DFT (r2SCAN) predicts that Lu5Os2O12 (space group C2/m) has a cell volume V (38 atoms) of 474.2 Å³.
r²SCAN+U gives LiMnVO4 (space group Cmcm) a cell volume V of 316.4 Å³, a number of formula units Z of 4 and a volume per atom of 11.30 Å³.
SCAN gives Co2GaGe (space group Fm-3m) a cell volume V (16 atoms) of 187.1 Å³.
PET-OMAD-S (machine-learned potential) gives SbSe2 (space group C2/c) a cell volume V (Z = 8) of 655.9 Å³ and a volume per atom of 27.33 Å³.
DFT (r2SCAN) predicts that Cd2SnSiAs4 (space group C2) has a cell volume V (16 atoms) of 417.8 Å³ and a volume per atom of 26.11 Å³.
DFT (r2SCAN) predicts that Sc3N2H3 (space group R-3m) has a cell volume V (hexagonal axes, 24 atoms) of 213.4 Å³.
DFT-PBEsol gives ZnWN2 (space group P63/mmc) a cell volume V of 78.01 Å³ and a number of formula units Z of 2.
DFT-PBEsol gives beta-digallium triselenide a cell volume V (Z = 4) of 489.1 Å³ and a volume per atom of 24.46 Å³.
DFT (r2SCAN) gives Zr2Sn (space group P63/mmc) a cell volume V of 132.6 Å³ and a number of formula units Z of 2.
PET-OMAD-S (machine-learned potential) gives Sc4AsTe4 (space group C2/m) a cell volume V of 456.5 Å³ and a number of atoms in the cell of 18.
DFT (r2SCAN) gives ScW (space group P2/c) a cell volume V of 979.7 Å³ and a number of atoms in the cell of 48.
HSE12 predicts that Cs4Ca2TeS3 (space group Cm) has a cell volume V (20 atoms) of 826.2 Å³.
DFT (r2SCAN) gives LuTa3O9 (space group P21/m) a cell volume V (26 atoms) of 315.6 Å³ and a volume per atom of 12.14 Å³.
PET-MAD-S 1.6 (machine-learned potential) predicts that Hf2RuPdAs2 (space group I-42d) has a cell volume V of 450.8 Å³ and a number of formula units Z of 4.
r²SCAN+U predicts that BeNi2F9 (space group P1) has a cell volume V (12 atoms) of 126.7 Å³.
rigid-ion Morse (force field) predicts that SnGe2SiO8 (space group Cmmm) has a cell volume V of 233.8 Å³ and a number of formula units Z of 2.